Calculated properties

r2SCAN+U gives CoSn2O5 (Cmcm) a C_V at 50 K of 21.6 J/(mol K), a C_V at 100 K of 63.2 J/(mol K), a C_V at 200 K of 121.6 J/(mol K), a C_V at 298 K of 152.0 J/(mol K), a C_V at 600 K of 184.8 J/(mol K) and a C_V at 1000 K of 193.6 J/(mol K). DFT-r2SCAN gives KN5 (Pnma, no. 62) a C_V at 50 K of 37.8 J/(mol K), a C_V at 100 K of 61.2 J/(mol K), a C_V at 200 K of 74.4 J/(mol K), a C_V at 298 K of 86.4 J/(mol K), a C_V at 600 K of 118.8 J/(mol K) and a C_V at 1000 K of 136.2 J/(mol K).